formula; symmetry; functional; remark; result
Cu₄P₁₀Sn; R3m; DFT (r2SCAN); -; magnetic moment per formula unit 0.00 μB
IrO₇Sr₃Zr; I4mm; DFT-PBEsol; doubtful; total magnetic moment 0.43 μB/formula unit
AsGaMnTe; P4̄m2; DFT (r2SCAN); -; magnetic moment 0.07 μB per formula unit
W2Mo3Si3; I4/m; DFT (r2SCAN); -; net moment per formula unit 0.00 μB
rutile manganese(II) fluoride; -; optB86b-vdW; in its own antiferromagnetic order; net magnetic moment 0.00 μB per formula unit
CoLaNi₄; Cmmm; v2-sregTM; -; net moment 2.83 μB/formula unit
IrTaZn; P6₃/mmc; DFT-PBE; -; magnetic moment 0.00 μB/formula unit
VC; P-6m2; PBEsol+SOC; another spin order may be lower; total spin moment 0.64 μB/formula unit
CaCe₃Rb₃Se₈; R3̄m; r2SCAN+rVV10; -; magnetic moment per formula unit 1.00 μB
CoO₂ (cobalt dioxide); I4₁/amd; r2SCAN+U; -; total magnetic moment 0.00 μB/formula unit
LiMn₂S₄Zn; I4̄; DFT (r2SCAN); -; magnetic moment 9.00 μB/formula unit
CaAl2Se4; P-3m1; r2SCAN+rVV10; -; total spin moment 0.00 μB per formula unit
FeTa₂; Fddd; DFT-PBE; -; net magnetic moment 0.58 μB/formula unit
Cu₂NbO₁₁Ta₃; C2/c; DFT (r2SCAN); -; magnetic moment per formula unit 0.00 μB
Pd₂Zr; I4/mmm; r2SCAN+rVV10; -; magnetic moment 0.00 μB/formula unit
Fe₂H₆Ru; I4/mmm; DFT (r2SCAN); -; total spin moment per formula unit 0.00 μB
RuIn3; P42/mnm; r2SCAN+rVV10; -; magnetic moment 0.00 μB/formula unit
Fe3Pt4Ga; Pmmm; DFT (r2SCAN); -; total spin moment 10.79 μB/formula unit
TiV2NbO8; Immm; DFT-PBEsol; another spin order may be lower; magnetic moment 2.99 μB/formula unit
Al₃FeSc₄; P4/mmm; DFT (r2SCAN); the magnetic order is undecided; magnetic moment per formula unit 1.03 μB
FeNi₄Ru₃; R3̄m; DFT-PBE; another spin order may be lower; magnetic moment 4.39 μB per formula unit
CdCo₃O₄; R3̄m; DFT (r2SCAN); not the ground state; magnetic moment 9.00 μB/formula unit
Cr₃V; Fm3̄m; DFT (r2SCAN); -; total spin moment per formula unit 0.49 μB
NS₃Y₄; I4/mmm; DFT (r2SCAN); -; total magnetic moment 0.00 μB/formula unit
Al₂Pd₁₃; P1̄; DFT-PBEsol; -; magnetic moment per formula unit 0.00 μB
Ta2N3Cl; Fmmm; DFT (r2SCAN); -; total magnetic moment per formula unit 0.00 μB
CoFe₆; I4/mmm; DFT-PBEsol; -; total magnetic moment 15.49 μB per formula unit
CsKO₃Ti; C2/c; DFT (r2SCAN); -; total magnetic moment per formula unit 0.00 μB
Cd2Al2O5; Ima2; DFT (r2SCAN); -; magnetic moment 0.00 μB per formula unit
Al₅Co₂; R3̄m; BEEF-vdW; another spin order may be lower; total spin moment 1.25 μB per formula unit
GeS₄Tl₄; Cc; DFT (r2SCAN); -; total magnetic moment per formula unit 0.00 μB
HgIn₄P₄S; Cm; r2SCAN+rVV10; -; total spin moment 0.00 μB/formula unit